{"compound": "SnZr2Se3Te2S", "space_group": "Cm, No. 8", "method": "SevenNet-0 (machine-learned potential)", "remark": "doubtful: it includes the strain energy of another functional's geometry", "ΔE_f [eV atom⁻¹]": -0.92}
{"compound": "Fe2W2O9", "space_group": "R-3c, No. 167", "method": "r²SCAN", "ΔE_f [eV atom⁻¹]": -2.00}
{"compound": "Cs4TlPu3O12", "space_group": "C2/m", "method": "r²SCAN", "ΔE_f [eV atom⁻¹]": -2.34}
{"compound": "NiPt2Cu", "space_group": "Pmmm, No. 47", "method": "r²SCAN", "ΔE_f [eV atom⁻¹]": -0.15}
{"compound": "Pr3TmO6", "space_group": "R-3", "method": "r²SCAN", "ΔE_f [eV atom⁻¹]": -3.69}
{"compound": "MgB2S4", "space_group": "P21/c, No. 14", "method": "r²SCAN", "ΔE_f [eV atom⁻¹]": -0.78}
{"compound": "NbPt2", "space_group": "Fd-3m", "method": "MACE-MPA-0 (machine-learned potential)", "ΔE_f [eV atom⁻¹]": -0.30}
{"compound": "KAgPbSe2", "space_group": "P2/c", "method": "GGA-PBEsol", "ΔE_f [eV atom⁻¹]": -0.49}
{"compound": "InGaAlBAs4", "space_group": "I-4, No. 82", "method": "SCAN", "ΔE_f [eV atom⁻¹]": -0.23}
{"compound": "MnTaTe4", "space_group": "P-3m1, No. 164", "method": "r²SCAN+rVV10", "ΔE_f [eV atom⁻¹]": -0.38}
{"compound": "BaRhIrSb2", "space_group": "I-4m2, No. 119", "method": "r²SCAN+rVV10", "ΔE_f [eV atom⁻¹]": -0.66}
{"compound": "FeCo", "space_group": "Amm2, No. 38", "method": "MACE-MPA-0 (machine-learned potential)", "ΔE_f [eV atom⁻¹]": 0.06}
{"compound": "BaZrWN4", "space_group": "I-4, No. 82", "method": "r²SCAN", "ΔE_f [eV atom⁻¹]": -1.17}
{"compound": "Mg2SnI6", "space_group": "R3m", "method": "r²SCAN+rVV10", "ΔE_f [eV atom⁻¹]": -0.98}
{"compound": "YCoHfN3", "space_group": "Cm", "method": "r²SCAN", "ΔE_f [eV atom⁻¹]": -1.32}
{"compound": "La3SbS6", "space_group": "P21, No. 4", "method": "r²SCAN+rVV10", "ΔE_f [eV atom⁻¹]": -1.94}